Calculated properties

DFT-r2SCAN predicts that HgAl2SiSb4 (space group #121) has a volume of the unit cell (Z = 2) of 476.5 Å³.
DFT-HSE06 gives Ta2MoWN4 (space group #38) a volume of the unit cell of 165.0 Å³, a number of formula units Z of 2 and a volume per atom of 10.31 Å³.
GFN1-xTB (tight binding) predicts that hcp Cu has a volume of the unit cell (2 atoms) of 28.00 Å³ and a volume per atom of 14.00 Å³.
MACE-MPA-0 (machine-learned potential) gives Mg3Ga2O6 (space group R3m) a volume of the unit cell (hexagonal axes) of 380.1 Å³ and a number of atoms in the cell of 33.
DFT-r2SCAN gives Li2ThGe2 (space group P21/m) a volume of the unit cell of 189.1 Å³ and a number of formula units Z of 2.
PET-OMat-S (machine-learned potential) gives ScFeSi (space group #62) a volume of the unit cell of 176.5 Å³ and a number of formula units Z of 4.
PET-MAD-S 1.6 (machine-learned potential) predicts that ZrSiTe (space group P4/nmm) (remark: doubtful: it relaxed to a cell whose proportions differ from the given one's by over 8%) has a volume of the unit cell (6 atoms) of 139.5 Å³ and a volume per atom of 23.26 Å³.
DFT-r2SCAN gives Na3SnGe2P3 (space group #8) a volume of the unit cell of 418.3 Å³, a number of atoms in the cell of 18 and a volume per atom of 23.24 Å³.
PET-MAD-S 1.6 (machine-learned potential) predicts that NaScHf2O6 (space group #25) has a volume of the unit cell of 136.1 Å³ and a number of formula units Z of 1.
DFT-r2SCAN gives PdNiSn4 (space group #123) a volume of the unit cell (6 atoms) of 129.0 Å³.
OFR2 predicts that BeZn3Te4 (space group #115) has a volume of the unit cell (Z = 1) of 211.1 Å³ and a volume per atom of 26.39 Å³.
DFT-r2SCAN predicts that Si10GeC (space group Cm) has a volume of the unit cell of 443.9 Å³, a number of atoms in the cell of 24 and a volume per atom of 18.50 Å³.